Computed values

InGaAlSb3 (space group Cc) by HSE06 hybrid DFT → computed direct band gap 1.000 eV
WSTe (space group R3m) by HISS → computed direct band gap 2.213 eV, directional harmonic mean hole mass ⟨1/m_h*⟩⁻¹ 0.690 mₑ
tetragonal AgZn2AlS4 (space group I-42m, tetragonal), keeping the NaZn2AlS4 lattice by HSE06 hybrid DFT → computed direct band gap 2.904 eV
tetragonal LuSeF (space group P4/nmm, tetragonal) by RS-DDH → computed direct band gap 2.146 eV
NbS2H, free-standing 2D crystal, bilayer, 0° twist, S atop H by HSE06+D3 → computed direct band gap 3.007 eV, interlayer binding energy E_b of the two sheets 0.311 J m-2
rhombohedral ZnMg3S3Se (space group R3m, rhombohedral), under biaxial strain of +1.5% in the (11-20) plane by mTASK → computed direct band gap 4.096 eV
tetragonal AgInTe2 (space group I-42m, tetragonal), under biaxial strain of -1% in the (110) plane by evGW0@r2SCAN → computed direct band gap 1.916 eV [measured: unstrained AgInTe2 (I-42d): smallest direct gap 1.12 eV (300 K, absorption)]
tetragonal Rb2ZrBr5Cl (space group I4mm, tetragonal) by DD-RSH-CAM → computed direct band gap 5.492 eV
monoclinic RbTlS (110) surface (space group C2/m, monoclinic), 4.2 Å thin film by HISS → computed direct band gap 2.655 eV
hexagonal SbCl5 (space group P6_3/mmc, hexagonal), under 0.5 GPa by r2SCAN+D3(BJ) → computed direct band gap 1.907 eV
CO2 (space group Cc) by PBE0 → computed direct band gap 10.44 eV
tetragonal HfSnO4 (space group P4/nmm, tetragonal) by TPSSh → computed direct band gap 2.295 eV
SrAl2Te2Se2 (space group Pnc2) by PBE0 → computed direct band gap 3.773 eV
monoclinic SOI2 (space group P2_1/m, monoclinic) by r2SCAN+D3(BJ) → computed direct band gap 1.454 eV
triclinic C2H7N3O2 (space group P-1, triclinic) by HSEsol → computed direct band gap 5.161 eV
orthorhombic SrHfSi2O7 (space group Cmcm, orthorhombic) by HSE06 hybrid DFT → computed direct band gap 6.346 eV
monoclinic GaAlB2P4 (space group Cm, monoclinic) by HSE06 hybrid DFT → computed direct band gap 1.714 eV
cubic LaPdAs (space group F-43m, cubic), keeping the LaPdSb lattice by HSE06 hybrid DFT → computed direct band gap 0.836 eV
rhombohedral Mg2Cd3S5 (space group R-3m, rhombohedral), under biaxial strain of +2% in the (10-10) plane by WC → computed direct band gap 1.183 eV
tetragonal Pb4SSe2Te (space group P-4m2, tetragonal) by DFT (PBEsol) → computed direct band gap 0.413 eV
tetragonal Mg3BN3 (space group P4/mmm, tetragonal), under 5 GPa by B1WC → computed direct band gap 1.483 eV
Cs3H2F (space group Immm) by DFT (PBEsol) → computed direct band gap 2.646 eV
Li8Se3SO16 (space group P2) by HSE06 hybrid DFT → computed direct band gap 5.913 eV, median energy of optical transitions 12.91 eV
MgB2GeO6 (space group R-3), +4.5% shear strain between [1-100] and [0001] by DD-r2SCANH → computed direct band gap 8.520 eV